Ga3AlNAs3 (space group R3m)
functional: LAK
R(589 nm): 27.68 %
n at 589 nm: 3.185
imaginary refractive index (589 nm): 0.317
n at 193 nm: 1.756
imaginary refractive index (193 nm): 2.473

trigonal Ga₂Al₄As₃N₃ (space group P3m1)
functional: TASK
R(589 nm): 20.32 %
n at 589 nm: 2.640
imaginary refractive index (589 nm): 0.041
n at 193 nm: 2.342
imaginary refractive index (193 nm): 2.552

graphite (C) (space group P6₃/mmc), uniaxially strained by +1.5% along [11̄00]
functional: mTASK
R(589 nm): 25.64 %
n at 589 nm: 2.354
imaginary refractive index (589 nm): 1.188
n at 193 nm: 0.791
imaginary refractive index (193 nm): 0.982
observed: unstrained C (graphite, P63/mmc): refractive index = 2.5 (at 589 nm)

monoclinic HfZrTiVS₈ (space group P2/m)
functional: r²SCAN+rVV10
R(589 nm): 40.89 %
n at 589 nm: 3.591
imaginary refractive index (589 nm): 1.796
n at 193 nm: 1.839
imaginary refractive index (193 nm): 1.591

trigonal Cu₇Si₂ (space group P3̄m1), pressure: 6 GPa
functional: PBEsol
R(589 nm): 46.76 %
n at 589 nm: 2.351
imaginary refractive index (589 nm): 2.537
n at 193 nm: 1.545
imaginary refractive index (193 nm): 2.035

orthorhombic CrRhNi₂ (space group F222), under biaxial strain of +2.4% in the (001) plane
functional: PBEsol
remark: doubtful: it relaxed to a cell whose proportions differ from the given one's by over 8%
R(589 nm): 74.06 %
n at 589 nm: 3.454
imaginary refractive index (589 nm): 5.780
n at 193 nm: 0.858
imaginary refractive index (193 nm): 1.977

monoclinic AgAuS₂ (space group C2/m)
functional: r²SCAN+rVV10
R(589 nm): 43.97 %
n at 589 nm: 2.941
imaginary refractive index (589 nm): 2.337
n at 193 nm: 1.899
imaginary refractive index (193 nm): 2.051

CuAu-ordered CuInS₂, uniaxially strained by +1% along [110]
functional: WC
R(589 nm): 26.22 %
n at 589 nm: 2.812
imaginary refractive index (589 nm): 0.846
n at 193 nm: 1.821
imaginary refractive index (193 nm): 1.781
observed: unstrained CuInS2 (chalcopyrite, I-42d): refractive index = 2.6

Au2ZnSnS4 (space group I-42m), on the lattice of Ag2ZnSnS4
functional: r2SCAN
R(589 nm): 26.04 %
n at 589 nm: 2.810
imaginary refractive index (589 nm): 0.825
n at 193 nm: 2.207
imaginary refractive index (193 nm): 1.515

monoclinic SrAg₂SnS₃Se (space group P2)
functional: PBEsol
R(589 nm): 29.58 %
n at 589 nm: 3.266
imaginary refractive index (589 nm): 0.595
n at 193 nm: 1.843
imaginary refractive index (193 nm): 1.995

orthorhombic CsHgZn₃As₃ (space group Pmm2)
functional: r2SCAN
R(589 nm): 42.04 %
n at 589 nm: 4.257
imaginary refractive index (589 nm): 1.320
n at 193 nm: 0.949
imaginary refractive index (193 nm): 2.082